* RuAl₇ (space group Pmmm): r2SCAN+SOC unit cell volume 121.2 Å³, number of formula units Z 1, volume per atom 15.15 Å³
* NbP2 (space group P6/mmm): PET-MAD-S 1.6 (machine-learned potential) unit cell volume (Z = 1) 44.26 Å³, volume per atom 14.75 Å³
* CuAgCl₂ (space group P4/mmm): rev-vdW-DF2 unit-cell volume 76.14 Å³, number of atoms in the cell 4
* Pa₂N₃Te (space group P4/nmm): r²SCAN unit cell volume 230.9 Å³, number of formula units Z 2, volume per atom 19.24 Å³
* Sr₆PbGeO₂ (space group Cmcm): r²SCAN volume of the conventional unit cell 1066 Å³, number of formula units Z 4
* MnZnF₄ (space group P2₁2₁2): PET-OMat-S (machine-learned potential) unit cell volume (12 atoms) 153.1 Å³
* Cs4Re6S13 (space group C2/c): r2SCAN+rVV10 conventional cell volume 2288 Å³, number of atoms in the cell 92
* KVH₃ (space group Pm-3m): PBE conventional cell volume (5 atoms) 58.95 Å³
* Ga₇P₅Sb₂ (space group R3m): r²SCAN conventional cell volume (hexagonal axes) 946.4 Å³, number of formula units Z 3, volume per atom 22.53 Å³
* Pb₅SSe₄ (space group I4/mmm): PBEsol unit cell volume 556.2 Å³, number of atoms in the cell 20
* LiSbS₂ (space group R-3m): r2SCAN+D3(BJ) volume of the unit cell (hexagonal axes) 237.6 Å³, number of atoms in the cell 12
* Al₂Te₂Se (space group Imm2): HSEsol conventional cell volume 293.9 Å³, number of atoms in the cell 10, volume per atom 29.39 Å³